Calculated properties

According to PBE, Cs2KAs (P63/mmc) has a net magnetisation per formula unit of 0.00 μB. According to r2SCAN, PdRuMoO₆ (P1̄, no. 2) has a net magnetisation per formula unit of 0.11 μB. According to r²SCAN+rVV10, RuIrO₃(TeO₃) (P2₁, no. 4) has a net magnetisation per formula unit of 0.00 μB. At the r2SCAN level, Y3Os8B6 (Fmmm) shows a net magnetisation per formula unit of 0.00 μB. At the PBE level, lithium hydrogen selenide (P6₃/m, no. 176) shows a net magnetisation per formula unit of 0.00 μB. According to r²SCANh, Sr₂SiS₄ (Pnma, no. 62) has a net magnetisation per formula unit of 0.00 μB. At the LDA level, Ni3Fe (R-3m) shows a net magnetisation per formula unit of 4.27 μB. According to PBE, VPd₃ (Pm3̄m, no. 221) (remark: not the ground state) has a net magnetisation per formula unit of 1.27 μB. At the optB88-vdW level, TiAu2 (I4/mmm) (remark: in its own antiferromagnetic order) shows a net magnetisation per formula unit of 0.00 μB. At the r2SCAN level, Zr₄CuGa (P4/mcc, no. 124) shows a net magnetisation per formula unit of 0.88 μB. At the HSE03 level, MnPtS₄ (C2/m, no. 12) (remark: other calculations of this phase find no net moment) shows a net magnetisation per formula unit of 3.0 μB. At the r2SCAN level, VPd₄Pt (P2/m, no. 10) shows a net magnetisation per formula unit of 0.00 μB. At the HSE06+D3 level, ScGaS₂ (R3̄m, no. 166) shows a net magnetisation per formula unit of 0.00 μB. According to r2SCAN, potassium orthophosphate (P2₁3, no. 198) has a net magnetisation per formula unit of 0.00 μB. According to r2SCAN, Zn₄In₂O₇ (P6₃/mmc, no. 194) has a net magnetisation per formula unit of 0.00 μB. At the r²SCANh level, Sr₃Cu₂O₄Cl₂ (I4/mmm, no. 139) shows a net magnetisation per formula unit of 0.00 μB. According to LDA, CoIr (P4/mmm) (remark: other calculations of this phase find no net moment) has a net magnetisation per formula unit of 0.95 μB. At the r2SCAN level, strontium tungstate (P4/nbm, no. 125) shows a net magnetisation per formula unit of 0.00 μB. According to PBEsol, FeCo₄Pt (F4̄3m, no. 216) (remark: another spin order may be lower) has a net magnetisation per formula unit of 10.06 μB. According to r²SCAN+rVV10, 2H-LiTaS₂ has a net magnetisation per formula unit of 0.00 μB. According to r2SCAN, Mg₆NbO₈ (P2/c, no. 13) has a net magnetisation per formula unit of 0.00 μB. According to HSE06+D3, NaSnN (P6₃mc, no. 186) has a net magnetisation per formula unit of 0.00 μB. At the TASK level, ZrMn2Pd9 (P4/mmm) (remark: another spin order may be lower) shows a net magnetisation per formula unit of 9.15 μB. According to WC, Pr₃InO (Pm3̄m, no. 221) (remark: other calculations of this phase find no net moment) has a net magnetisation per formula unit of 7.23 μB.